Simulation summary

Crystal & Symmetry & Theory & Cell volume V [Å³] & Number of formula units Z & Volume per atom [Å³] \\
\hline
WMoTe4 & P-3m1 & rev-vdW-DF2 & 305.1 & 2 & 25.42 \\